DFT results

At the HISS+SOC level, Te4As3PCl4 (P3m1) (remark: doubtful: it includes the strain energy of another functional's geometry) shows a ΔE_mix vs. P3m1 TeAsCl and P3m1 TePCl of -6.685 meV atom⁻¹.